Computed values

1. Ca2Zn5Si (Amm2): r²SCAN volume of the unit cell (Z = 2) 295.4 Å³, volume per atom 18.46 Å³